DFT results

Fe2O3 in R-3c by LDA (remark: other calculations of this phase find no net moment) → total magnetic moment 2.00 μB per formula unit
hexagonal Mg-Ag-Au-Pb compound Mg2AgAu4Pb in No. 194 by r²SCAN → magnetic moment per formula unit 0.00 μB
cubic barium metatitanate in No. 221 by r2SCAN+rVV10 → total spin moment 0.00 μB per formula unit
DyCuAl in P-62m by r²SCAN (remark: other calculations of this phase find no net moment) → total magnetic moment 5.14 μB/formula unit
triclinic Ti-Ni-Bi compound Ti2Ni3Bi3 in No. 2 by r2SCAN+rVV10 → total spin moment 0.00 μB per formula unit
trigonal Hf6O (hafnium oxide) in No. 163 by r²SCAN → magnetic moment 0.00 μB/formula unit
Na2Co3F8 in R-3m by rev-vdW-DF2 (remark: another spin order may be lower) → magnetic moment 9.00 μB per formula unit
MgV3Fe8 in R3m by r²SCAN (remark: doubtful; another spin order may be lower) → total magnetic moment 15.02 μB per formula unit
orthorhombic MnZnCl4 (manganese zinc chloride) in No. 65 by PBE+U (remark: another spin order may be lower) → net moment per formula unit 5.00 μB
Ni3Ga in Pm-3m by LDA → magnetic moment per formula unit 0.60 μB
tetragonal Ca2InGe2 (calcium indium germanide) in No. 127 by r²SCAN → net moment 0.00 μB/formula unit
SrHCl in P4/nmm by r²SCAN → total spin moment per formula unit 0.00 μB
orthorhombic CrVO4 in Cmcm by LDA (remark: other calculations of this phase find no net moment) → net magnetic moment 2.99 μB/formula unit
monoclinic AgCdGaS3 (silver cadmium gallium sulfide) in No. 8 by r²SCAN → total magnetic moment 0.00 μB per formula unit
La3V2O7 in C2/m by r²SCAN → magnetic moment 0.00 μB per formula unit
L10 platinum manganese by PBE → total spin moment 0.00 μB/formula unit
tetragonal ThIr2Si2 (thorium iridium silicide) in No. 129 by r²SCAN → magnetic moment 0.00 μB/formula unit
CoAl2F9 in P-3m1 by HSE06 → magnetic moment 0.00 μB per formula unit
tetragonal Sc-Pd-Al compound Sc2PdAl in No. 123 by r²SCAN → magnetic moment 0.00 μB per formula unit
hexagonal MgGa2N2 (magnesium gallium nitride) in No. 194 by HSE06 → net magnetic moment 0.00 μB per formula unit
cubic Y-Ni-Cu compound Y2NiCu in No. 225 by r²SCAN → net moment 0.00 μB/formula unit
tetragonal Sn16Zn8Cd7TaSb32 in No. 81 by r2SCAN+rVV10 (remark: the magnetic order is undecided) → magnetic moment 2.20 μB/formula unit
monoclinic Sr2InAlO5 (strontium indium aluminum oxide) in No. 11 by r²SCAN → total magnetic moment 0.00 μB per formula unit
orthorhombic BaPdS2 (barium palladium sulfide) in No. 63 by r2SCAN+rVV10 → net moment 0.00 μB/formula unit
rhombohedral DyAgS2 (dysprosium silver sulfide) in No. 166 by vdW-DF3-opt2 (remark: 4f moments left out) → net moment 0.00 μB/formula unit
monoclinic Ni3Mo6GeN2 in No. 5 by r²SCAN → total magnetic moment 0.00 μB per formula unit
orthorhombic EuH2P2O5 in No. 38 by r2SCAN+rVV10 (remark: the magnetic order is undecided) → total spin moment 7.0 μB per formula unit
tetragonal Ni4Co9La2Ca4Sb in No. 140 by r²SCAN → net moment 16.90 μB/formula unit
monoclinic CsFeO2 (cesium iron oxide) in No. 14 by r2SCAN+U → magnetic moment per formula unit 0.00 μB
triclinic C3Sb5As in No. 2 by r2SCAN+rVV10 → total magnetic moment 0.00 μB per formula unit
rhombohedral AlBiO3 in No. 161 by r²SCAN → magnetic moment per formula unit 0.00 μB
rhombohedral FeCl2F6 in No. 148 by PBEsol (remark: another spin order may be lower) → total spin moment 2.02 μB per formula unit